* Ca2ZnSb2 [Ibam]: r2SCAN+rVV10 sunlight absorbed by an opaque piece 62 %, daylight through a 10 nm film 32 %, width of hyperbolic range 0.00 eV, mean interband ε2 from 800 to 2500 nm 0.88
* Ba2Pd6InSb [R-3m]: r2SCAN sunlight absorbed by an opaque piece 48 %, daylight through a 10 nm film 30 %, width of hyperbolic range 0.00 eV, mean interband ε2 from 800 to 2500 nm 30
* Sb2S [P-3m1]: r2SCAN+rVV10 sunlight absorbed by an opaque piece 49 %, daylight through a 10 nm film 14 %, width of hyperbolic range 0.00 eV, mean interband ε2 from 800 to 2500 nm 17
* CsUSeS [R3m]: r2SCAN+rVV10 sunlight absorbed by an opaque piece 81 %, daylight through a 10 nm film 89 %, width of hyperbolic range 0.00 eV, mean interband ε2 from 800 to 2500 nm 4.2
* La2Al2Ge2C [C2/m]: r2SCAN sunlight absorbed by an opaque piece 53 %, daylight through a 10 nm film 20 %, width of hyperbolic range 0.00 eV, mean interband ε2 from 800 to 2500 nm 13
* HoAsSe [Pnma]: r2SCAN sunlight absorbed by an opaque piece 55 %, daylight through a 10 nm film 36 %, width of hyperbolic range 0.00 eV, mean interband ε2 from 800 to 2500 nm 19
* Sr3Mn2MoO9 [P-3m1]: r2SCAN+U sunlight absorbed by an opaque piece 77 %, daylight through a 10 nm film 71 %, width of hyperbolic range 0.00 eV, mean interband ε2 from 800 to 2500 nm 6.4
* YbAuSb [P63mc]: r2SCAN sunlight absorbed by an opaque piece 53 %, daylight through a 10 nm film 23 %, width of hyperbolic range 0.00 eV, mean interband ε2 from 800 to 2500 nm 18
* Cu2SiSe3 [Imm2]: r2SCAN sunlight absorbed by an opaque piece 71 %, daylight through a 10 nm film 57 %, width of hyperbolic range 0.00 eV, mean interband ε2 from 800 to 2500 nm 4.1
* Cu2GeTe2Se [Cmc2_1]: r2SCAN+rVV10 sunlight absorbed by an opaque piece 63 %, daylight through a 10 nm film 44 %, width of hyperbolic range 0.00 eV, mean interband ε2 from 800 to 2500 nm 10
* LaY5P6 [C2/m]: r2SCAN sunlight absorbed by an opaque piece 64 %, daylight through a 10 nm film 43 %, width of hyperbolic range 0.00 eV, mean interband ε2 from 800 to 2500 nm 7.2
* Sc4GaGeN [Cmcm]: r2SCAN sunlight absorbed by an opaque piece 50 %, daylight through a 10 nm film 33 %, width of hyperbolic range 0.00 eV, mean interband ε2 from 800 to 2500 nm 25